PuCuAsO (P4/nmm) / r²SCAN / states at Fermi level with spin-orbit coupling: 0.76 per eV per atom
Ba3Pb5 (Cmcm) / r²SCAN / states at Fermi level with spin-orbit coupling: 0.50 per eV per atom
NaHg2F6 (C2/m) / r2SCAN+rVV10 / states at Fermi level with spin-orbit coupling: 0.35 per eV per atom
Hf2Ni3P3 (Pnma) / r²SCAN / states at Fermi level with spin-orbit coupling: 0.43 per eV per atom / cohesive energy with spin-orbit coupling: 5.55 eV/atom
Ca2MgPt3Si4 (P-4m2) / r²SCAN / states at Fermi level with spin-orbit coupling: 0.39 per eV per atom / cohesive energy with spin-orbit coupling: 4.85 eV/atom
Ca4Pt2Ag (R-3m) / r²SCAN / states at Fermi level with spin-orbit coupling: 0.39 per eV per atom
Y7OsBr12 (R-3) / r2SCAN+rVV10 / states at Fermi level with spin-orbit coupling: 0.22 per eV per atom
Rh2Au2Zn3 (R-3m) / r²SCAN / states at Fermi level with spin-orbit coupling: 0.24 per eV per atom